DFT results

r2SCAN gives Rh10BP4 [R-3m] a states at the Fermi level of 0.40 per eV per atom.

r2SCAN predicts that Dy5Si3B [P6_3/mcm] has a states at the Fermi level of 0.74 per eV per atom.

r2SCAN predicts that Ta3MoCo2 [Fmm2] has a states at the Fermi level of 0.79 per eV per atom.

r2SCAN gives Co4Sb3As [Pmm2] a states at the Fermi level of 0.49 per eV per atom.

r2SCAN gives Mg2ZnAl3 [R-3m] a states at the Fermi level of 0.42 per eV per atom.

r2SCAN predicts that Ce3Pt3In2Sn [Amm2] has a states at the Fermi level of 1.26 per eV per atom.

r2SCAN predicts that MgWRh2 [P4/mmm] has a states at the Fermi level of 0.55 per eV per atom.

r2SCAN+rVV10 predicts that La8Bi3SbTe4 [R-3m] has a states at the Fermi level of 0.46 per eV per atom.

r2SCAN gives Sr4CaAg2 [P2_1/m] a states at the Fermi level of 0.86 per eV per atom.

r2SCAN predicts that MnPd2Cu [I4/mmm] has a states at the Fermi level of 0.35 per eV per atom.

r2SCAN predicts that Sr2Pd4Ga3Sb [P-4m2] has a states at the Fermi level of 0.37 per eV per atom.

r2SCAN predicts that Ba2In [Pnma] has a states at the Fermi level of 1.28 per eV per atom.

r2SCAN+rVV10 predicts that SrMnSb2 [P4/nmm] has a states at the Fermi level of 0.15 per eV per atom.

r2SCAN predicts that Ca3Cu2Zn2Si4 [Immm] has a states at the Fermi level of 0.36 per eV per atom.

r2SCAN predicts that Hf2MoPd [P4/mmm] has a states at the Fermi level of 0.61 per eV per atom.

r2SCAN gives PaTi6Sn4 [R-3m] a states at the Fermi level of 0.62 per eV per atom.

r2SCAN gives CaPd4 [Imma] a states at the Fermi level of 0.75 per eV per atom.

r2SCAN predicts that Sc8AsSe3S4 [R-3m] has a states at the Fermi level of 0.50 per eV per atom.

r2SCAN gives LaPd2ZnAl [P4/nmm] a states at the Fermi level of 0.57 per eV per atom.

r2SCAN predicts that SrY3Al8 [R3m] has a states at the Fermi level of 0.65 per eV per atom.

r2SCAN predicts that YMn2Pd9 [P4/mmm] has a states at the Fermi level of 0.67 per eV per atom.

r2SCAN gives La10In3Te3 [P-62m] a states at the Fermi level of 0.82 per eV per atom.

r2SCAN gives CoPt5 [C2/m] a states at the Fermi level of 0.83 per eV per atom.

r2SCAN predicts that LaPtIn2 [Cmcm] has a states at the Fermi level of 0.55 per eV per atom.

r2SCAN+rVV10 predicts that PdTiTe2 [P2_1/c] has a states at the Fermi level of 0.10 per eV per atom.

r2SCAN predicts that Mg8Rh2Cu [C2/m] has a states at the Fermi level of 0.34 per eV per atom.

r2SCAN predicts that Mg3Ni2Ge [Fd-3m] has a states at the Fermi level of 0.49 per eV per atom.

r2SCAN gives Ba2Ag2Zn15 [R-3m] a states at the Fermi level of 0.39 per eV per atom.

r2SCAN gives La2MnIr3Ge4 [P-4m2] a states at the Fermi level of 0.56 per eV per atom.

r2SCAN gives Dy2Mn3Si5 [P4/mnc] a states at the Fermi level of 0.40 per eV per atom.

r2SCAN predicts that Pd16S7 [I-43m] has a states at the Fermi level of 0.68 per eV per atom.

r2SCAN gives SrMn4Sb12 [Im-3] a states at the Fermi level of 0.42 per eV per atom.